According to r²SCAN, ordered Hf₀.₂₅Zr₀.₇₅Se₀.₂₅Te₁.₇₅ (No. 6) (remark: doubtful: it includes the strain energy of another functional's geometry) has a formation energy from the elements of -1.1 eV per atom.
According to r²SCAN, Pd₂NiPtSi₂ (No. 11) ((2+2) SL) has a formation energy from the elements of -0.7 eV per atom.
At the r²SCAN level, NaPd₂Ge₂ (No. 139) shows a formation energy from the elements of -0.4 eV per atom.
At the r2SCAN+rVV10 level, Rb₃Y₃ThTe₈ (No. 166) shows a formation energy from the elements of -1.6 eV per atom.
According to r²SCAN, Li3PaZr2S6 (C2/m) has a formation energy from the elements of -1.7 eV per atom.
According to MACE-MPA-0 (machine-learned potential), ScTiPtGa (No. 99) has a formation energy from the elements of -0.7 eV per atom.
According to LDA, MgScCu₂ (No. 194) has a formation energy from the elements of -0.2 eV per atom.
At the r²SCAN level, CaAuAl₄ (No. 63) shows a formation energy from the elements of -0.4 eV per atom.
At the r2SCAN+rVV10 level, RbPuTeCl₂ (No. 63) shows a formation energy from the elements of -2.0 eV per atom.
According to SevenNet-l3i5 (machine-learned potential), WHf₃S₄Se₄ (No. 160) has a formation energy from the elements of -1.1 eV per atom.
At the r2SCAN+rVV10 level, BiNbSe4 (P2/c) shows a formation energy from the elements of -0.6 eV per atom.
At the r²SCAN level, Sr₂Au₃Sn₄Bi (No. 115) shows a formation energy from the elements of -0.4 eV per atom.
At the PBEsol+D3(BJ) level, BeLi₂F₄ (No. 121) (remark: doubtful: it includes the strain energy of another functional's geometry) shows a formation energy from the elements of -3.0 eV per atom. As measured, BeLi2F4 (R-3) has a formation enthalpy of -2274 kJ/mol (298 K).
According to PBEsol, LaCoBi₂ (No. 129) has a formation energy from the elements of -0.5 eV per atom.
At the r2SCAN+rVV10 level, K₂Sr₃Br₈ (No. 12) shows a formation energy from the elements of -2.2 eV per atom.
At the optB88-vdW level, Ge6SiC (Pm) (remark: doubtful: it includes the strain energy of another functional's geometry) shows a formation energy from the elements of 0.3 eV per atom.